Simulation summary

ScHO (space group F-43m) by r2SCAN → electron effective mass 0.93 m_0
hexagonal Ni5Sc (space group P6/mmm, #191) by r2SCAN → interband part of Im ε(ω) at a photon energy of 3 eV 14, interband part of Im ε(ω) at a photon energy of 5 eV 7.7
cubic IrPTe (space group P213, #198) by PBEsol → Voigt-Reuss-Hill Poisson ratio ν_VRH 0.245, longitudinal wave speed cL in a polycrystal 5.457 km s⁻¹, transverse elastic wave velocity in the polycrystal 3.171 km s⁻¹, Debye temperature from elastic constants 398.1 K
triclinic Ba4O26Ti11 (space group P1, #1) by r2SCAN → ∂Eg/∂p 13.1 meV/GPa, calculated hydrostatic deformation potential of the gap (dE_g/dlnV) -1.49 eV, B 114 GPa
orthorhombic CdGa3La (space group F222, #22) by r2SCAN → mean density of states in a window of roughly ±0.4 eV centred on EF 0.313 states/eV per atom
orthorhombic NiPZr2 (space group Amm2, #38) by PBEsol → min. optical phonon freq. at Γ (imag. as negative) 160.7 cm-1, electron-phonon coupling strength λ 0.439, electron mean free path λ (300 K) 2.897 nm
RbHS (space group Cmcm), at 3 GPa, started as Ama2 by r2SCAN → min. optical phonon freq. at Γ (imag. as negative) 53.91 cm-1, direction-averaged optical dielectric constant 3.058, mean long-wavelength refractive index 1.749
monoclinic ordered In0.25Ga0.75P0.5Sb0.5 (space group C2, #5) by HSE06 → harmonic average of the effective mass of holes over crystal directions 0.155 m_0
tetragonal CdO8SrW2 (space group I-4, #82) by PET-MAD-S 1.6 (machine-learned potential) (remark: without LO-TO splitting) → maximum zone-center phonon frequency (no LO-TO splitting) 949 cm-1
orthorhombic Pt5RhSn2 (space group Pbam, #55) by r2SCAN → ΔEf -0.4 eV atom⁻¹
cubic Ba3OTe (space group Pm-3m, #221) by r²SCAN+rVV10 → bulk elastic modulus 45 GPa
monoclinic InGaZnO4 (IGZO) (space group P2/m, #10), N-vacancy pair (N_O–V_Ga), an ordered alloy by HSE06 (remark: the host may rearrange around N_O–v_Ga(+2); the host may rearrange around N_O(+2); the host may rearrange around v_Ga(0); v_Ga can rearrange into a lower defect) → complex binding energy for N_O^{+2} + V_Ga^{0} ⇌ (N_O–V_Ga)^{+2} (positive means attraction) 6.02 eV